[r2SCAN] HfN (P6₃/mmc): unit-cell volume = 93.04 Å³, number of formula units Z = 4
[MN15] Cu₂MgGeTe₄ (I4̄2m): unit cell volume = 455.6 Å³, number of atoms in the cell = 16
[r2SCAN] InGa₂BP₄ (Imm2): unit cell volume = 615.6 Å³, number of formula units Z = 4
[r2SCAN] TlCu₄S₃ (P4/mmm): conventional cell volume (8 atoms) = 140.0 Å³
[PET-MAD-S 1.6 (machine-learned potential)] MgCd₃S₃Se (Pm): cell volume V = 203.9 Å³, number of formula units Z = 1, volume per atom = 25.48 Å³
[EAM (force field)] Ni₃Fe (P2/m): volume of the conventional unit cell = 84.38 Å³, number of atoms in the cell = 8
[PET-OMat-S+D3(BJ) (machine-learned potential)] 1T-PtS₂ (P3̄m1) (remark: doubtful: it relaxed to a cell whose proportions differ from the given one's by over 8%): unit cell volume (3 atoms) = 51.76 Å³
[PET-OMat-S (machine-learned potential)] NpP (P63/mmc) (remark: doubtful: it relaxed to a cell whose proportions differ from the given one's by over 8%): unit cell volume (4 atoms) = 90.92 Å³
[r2SCAN] ZrFe4Be8 (I4/mmm): unit-cell volume = 259.0 Å³, number of atoms in the cell = 26
[r2SCAN+SOC] TiNbAl (P6₃/mmc): unit-cell volume (6 atoms) = 100.2 Å³
[r2SCAN] zinc-blende AlAs (F-43m): volume of the conventional unit cell (8 atoms) = 183.1 Å³
[PET-MAD-S 1.6 (machine-learned potential)] PbHgSeS (Pm): conventional cell volume = 228.3 Å³, number of atoms in the cell = 8
[WC] ordered Pb₂CdTe₀.₅S₀.₅Se₂ (C2): unit cell volume = 651.5 Å³, number of atoms in the cell = 24
[SevenNet-l3i5 (machine-learned potential)] GeCSi₆ (Pm): unit cell volume = 144.7 Å³, number of atoms in the cell = 8
[PBEsol] GeZnO₂ (R3̄m): unit cell volume (hexagonal axes) = 271.1 Å³, number of atoms in the cell = 24, volume per atom = 11.29 Å³
[PBE] RuNbO₄ (Cmmm): volume of the conventional unit cell (12 atoms) = 137.5 Å³, volume per atom = 11.46 Å³
[r2SCAN] B2 YTl: unit-cell volume = 54.08 Å³, number of atoms in the cell = 2
[r2SCAN] Cd₃Pb₃S₅Se (P3m1): volume of the conventional unit cell = 362.9 Å³, number of formula units Z = 1, volume per atom = 30.24 Å³
[r2SCAN] NiSi (P4/mmm): cell volume = 21.85 Å³, number of atoms in the cell = 2, volume per atom = 10.93 Å³
[r2SCAN+rVV10] AcTe₂S (Cmcm): unit cell volume = 485.6 Å³, number of atoms in the cell = 16, volume per atom = 30.35 Å³
[r2SCAN+D3(BJ)] W3Se3S2Te (Cm): unit-cell volume = 368.8 Å³, number of atoms in the cell = 18
[HSE06] Cs₂SrRuO₆ (Fm3̄m): unit cell volume = 666.9 Å³, number of atoms in the cell = 40
[r2SCAN+rVV10] PdRuIr2Te8 (P-1): unit cell volume = 275.3 Å³, number of atoms in the cell = 12
[r2SCAN] BeGeN₂ (Pmc2₁): unit cell volume (8 atoms) = 73.44 Å³